## monoclinic MnGe5Cl12 (space group C2/m)
r2SCAN+U+rVV10 results
hole mass within layers: 1.8 m_e
hole density of states mass: 3.2 m_e
effective density of valence states at 300 K: 1.4e+20 per cm³
distance to the next valence band of its spin: 0.00 eV
distance to the valence top of the other spin: 0.04 eV

## monoclinic MgUCl6 (space group C2/m)
r2SCAN+rVV10 results
hole mass within layers: 12 m_e
hole density of states mass: 10 m_e
effective density of valence states at 300 K: 8.3e+20 per cm³
distance to the next valence band of its spin: 0.00 eV
distance to the valence top of the other spin: 1.80 eV